Cs3F4Li (space group Pm-3m) by DFT-PBE (remark: doubtful: the cell and its end members may not have kept one structure) => mixing energy relative to LiF and CsF in the Fm-3m structure 269.1 meV per atom